Calculated properties

r2SCAN+rVV10 gives Sc5GaTe4 (space group I4/m) a magnetic moment per atom of 0.00 μB per atom.
r2SCAN gives the (210) face of β-manganese monoboride (outermost layer B, subsurface Mn) a mean tensile surface stress (τ11 + τ22)/2 of 2.5 N/m.
PBE0 gives a complex of C replacing Al and H at an interstitial site in alpha-alumina (space group R3̄c) (remark: C_Al–H_i(+2) may not be converged) an ε(2+/0) − Ev of 3.82 eV.
r2SCAN+rVV10 predicts that an Im3̄m Mo (100)/Fm3̄m PbS (100) stack (remark: this method failed a lab check: work of separation) has a work of interfacial separation of 2.64 J m⁻².
r2SCAN predicts that amorphous hafnium titanium silicon aluminum oxide (Hf₀.₄₂Ti₀.₂₄Si₀.₁₉Al₀.₁₅O₁.₉₂₅) (remark: a learned potential made the glass) has a static dielectric constant of 14.734.
r2SCAN+rVV10 and r2SCAN predicts that BaSr3Bi2O (space group I4mm) has an elastic constant C11 of 81.6 GPa, an elastic constant C12 of 24.5 GPa, an elastic constant C13 of 20.9 GPa, an elastic constant C33 of 56.0 GPa, an elastic constant C44 of 21.1 GPa and an elastic constant C66 of 38.2 GPa.
r2SCAN with spin–orbit coupling gives p-type carriers in CEr₂N₂O₂ (space group P3̄m1) a (S²σ/τ)_max at T = 300 K of 16 ×10¹⁰ W/(m K² s), a (S²σ/τ)_max at T = 600 K of 37 ×10¹⁰ W/(m K² s) and a (S²σ/τ)_max at T = 900 K of 52 ×10¹⁰ W/(m K² s).
r2SCAN+rVV10 with HSE06 band edges predicts that the Te vacancy in Bi₃LaTe₆ (space group P2₁/m) (lattice site 2e (0.12, 0.25, 0.48), growth environment where the defect forms most readily) (remark: further charges may be stable) has a formation energy at the VBM for charge state +2 of 0.31 eV, a formation energy at the VBM for charge state +1 of 0.93 eV and a formation energy at the VBM for charge state 0 of 1.14 eV.